LaNi4Au (P-6m2), neutral La vacancy, 36-atom cell, from the pure elements / DFT-PBEsol / formation energy E_f 4.44 eV
Sc3RuAg2 (P4/mmm), neutral vacancy on the Sc sublattice (14-fold site), 24-atom host supercell, chemical potentials taken from the elemental phases / DFT-PBEsol / formation energy E_f 1.97 eV
Y2Ir6Si (Fm-3m), neutral Y vacancy, Y-rich / DFT-r2SCAN / formation energy E_f 6.39 eV
W4Cr5 (I4/mmm), neutral O at an interstitial site, 27-atom supercell, Cr-rich conditions / DFT-HSE06 (remark: doubtful: it includes the strain energy of another functional's geometry) / formation energy E_f 1.48 eV
MnPt3O6 (Cmmm), neutral vacancy on the Pt sublattice (6-fold site), 30-atom host supercell, chemical potentials taken from the elemental phases / r²SCAN-L (remark: not the ground state; doubtful: it includes the strain energy of another functional's geometry) / formation energy E_f 1.32 eV
Ba2OsH6 (Fm-3m), neutral vacancy on the Ba sublattice, 36-atom host supercell, chemical potentials taken from the elemental phases / SevenNet-l3i5 (machine-learned potential) / formation energy E_f 1.92 eV
Li2MgGeO4 (Pmn21), neutral Mg vacancy, Mg-rich / DFT-r2SCAN / formation energy E_f 9.68 eV
MoMnIr2 (P4/mmm), neutral Mo-on-Mn antisite, 32-atom cell, from the pure elements / r²SCAN-L (remark: doubtful: it includes the strain energy of another functional's geometry) / formation energy E_f 0.47 eV
Ti3Ge (Pm-3n), neutral vacancy on the Ti sublattice, 32-atom supercell, Ge-rich conditions / DFT-r2SCAN / formation energy E_f 0.78 eV
L12-ordered Fe3Pt, neutral vacancy on the Fe sublattice, Fe-rich / DFT-r2SCAN / formation energy E_f 1.28 eV
MgNi4O8 (R-3m), neutral Ni vacancy, site 3b at 0 0 0.5, Ni-rich / r²SCAN+U / formation energy E_f 5.51 eV
HfMo2 (Fd-3m), neutral H interstitial, 24-atom cell, Hf-rich / rMS-RPBEl (remark: doubtful: it includes the strain energy of another functional's geometry) / formation energy E_f -0.05 eV
UZrC2 (R-3m), neutral C vacancy, C-rich / DFT-r2SCAN / formation energy E_f 1.79 eV
Pd, neutral Pd vacancy, Pd-rich / DFT-r2SCAN / formation energy E_f 1.24 eV [expt.: Pd (fcc, Fm-3m): vacancy formation energy 1.85 eV]
CsSrF3 (P4/mbm), neutral Cs-on-Sr antisite defect, 40-atom host supercell, chemical potentials taken from the elemental phases / DFT-HSE06 (remark: doubtful: it includes the strain energy of another functional's geometry) / formation energy E_f 8.44 eV
HfZr2Pd (P4/mmm), neutral Pd-on-Zr antisite defect, 32-atom host supercell, chemical potentials taken from the elemental phases / r²SCAN-L (remark: doubtful: it includes the strain energy of another functional's geometry) / formation energy E_f -0.30 eV